We ran r2SCAN+rVV10 on CsNbSe3 (Cmc2_1, no. 36) and found that its per-atom electron population of the occupied Cs(5p) states is 6.0, its occupied Cs 5p band centre relative to the VBM is -8.18 eV, its per-atom electron population of the occupied Nb(4d) states is 3.9, its per-atom electron population of the occupied Se(4p) states is 4.5 and its occupied Se 4p band centre relative to the VBM is -2.48 eV.
We ran DFT-r2SCAN on Ba2CuTeO6 (I4/mmm, no. 139) and found that its per-atom electron population of the occupied Ba(5p) states is 5.9, its occupied Ba 5p band centre relative to the VBM is -10.53 eV, its per-atom electron population of the occupied Cu(3d) states is 9.2, its occupied Cu 3d band centre relative to the VBM is -2.09 eV, its per-atom electron population of the occupied Te(5s) states is 0.7 and its occupied Te 5s band centre relative to the VBM is -9.60 eV.
When BaSrPd2Al4 (Amm2, no. 38) is calculated with DFT-r2SCAN, the per-atom electron population of the occupied Ba(5p) states is 6.0, the centroid of the occupied Ba 5p PDOS (EF = 0) is -13.78 eV, the per-atom electron population of the occupied Pd(4d) states is 9.4, the centroid of the occupied Pd 4d PDOS (EF = 0) is -3.80 eV, the per-atom electron population of the occupied Al(3p) states is 2.5 and the centroid of the occupied Al 3p PDOS (EF = 0) is -2.56 eV.
We ran r2SCAN+rVV10 on C2H4ONF (P-1, no. 2) and found that its per-atom electron population of the occupied C(2p) states is 2.2, its occupied C 2p band centre relative to the VBM is -5.30 eV, its per-atom electron population of the occupied H(1s) states is 0.6, its occupied H 1s band centre relative to the VBM is -5.76 eV, its per-atom electron population of the occupied O(2p) states is 4.7 and its occupied O 2p band centre relative to the VBM is -2.42 eV.
When monoclinic GaAlO3 (C2/m, no. 12) is calculated with DFT-r2SCAN, the per-atom electron population of the occupied O(2p) states is 5.1 and the occupied O 2p band centre relative to the VBM is -2.75 eV.
We ran r2SCAN+rVV10 on BaAgScSe3 (Cmcm, no. 63) and found that its per-atom electron population of the occupied Ag(4d) states is 9.7, its occupied Ag 4d band centre relative to the VBM is -4.24 eV, its per-atom electron population of the occupied Ba(5p) states is 6.0, its occupied Ba 5p band centre relative to the VBM is -13.07 eV, its per-atom electron population of the occupied Sc(3d) states is 1.6 and its per-atom electron population of the occupied Se(4p) states is 5.0.
We ran r2SCAN+rVV10 on La4GaSe3 (Pm-3m, no. 221) and found that its per-atom electron population of the occupied Ga(4p) states is 2.1, its centroid of the occupied Ga 4p PDOS (EF = 0) is -0.99 eV, its per-atom electron population of the occupied Se(4p) states is 4.5 and its centroid of the occupied Se 4p PDOS (EF = 0) is -4.17 eV.
We ran r2SCAN+rVV10 on Ba4MnAs4 (P42/nmc) and found that its per-atom electron population of the occupied As(4p) states is 4.6 and its centroid of the occupied As 4p PDOS (EF = 0) is -1.39 eV.
We ran DFT-r2SCAN on CoRh6Zn (C2/m, no. 12) and found that its per-atom electron population of the occupied Co(3d) states is 7.6, its centroid of the occupied Co 3d PDOS (EF = 0) is -2.82 eV, its per-atom electron population of the occupied Rh(4d) states is 8.3, its centroid of the occupied Rh 4d PDOS (EF = 0) is -2.90 eV, its per-atom electron population of the occupied Zn(3d) states is 10 and its centroid of the occupied Zn 3d PDOS (EF = 0) is -7.16 eV.
We ran r2SCAN+rVV10 on KTlCuCl3 (Cmcm) and found that its per-atom electron population of the occupied K(3p) states is 6.0, its occupied K 3p band centre relative to the VBM is -13.57 eV, its per-atom electron population of the occupied Tl(6s) states is 1.9, its occupied Tl 6s band centre relative to the VBM is -4.82 eV, its per-atom electron population of the occupied Tl(6p) states is 0.9 and its per-atom electron population of the occupied Cu(3d) states is 9.8.
When CaLa3Pd12 (P4/mmm, no. 123) is calculated with DFT-r2SCAN, the per-atom electron population of the occupied La(5d) states is 2.2, the centroid of the occupied La 5d PDOS (EF = 0) is -2.95 eV, the per-atom electron population of the occupied La(4f) states is 0.3, the centroid of the occupied La 4f PDOS (EF = 0) is -2.36 eV, the per-atom electron population of the occupied Pd(4d) states is 9.4 and the centroid of the occupied Pd 4d PDOS (EF = 0) is -2.51 eV.
We ran DFT-r2SCAN on RbCaIrH6 (F-43m, no. 216) and found that its per-atom electron population of the occupied Rb(4p) states is 6.0, its occupied Rb 4p band centre relative to the VBM is -8.84 eV, its per-atom electron population of the occupied Ir(5d) states is 8.2, its occupied Ir 5d band centre relative to the VBM is -1.06 eV, its per-atom electron population of the occupied H(1s) states is 1.3 and its occupied H 1s band centre relative to the VBM is -2.16 eV.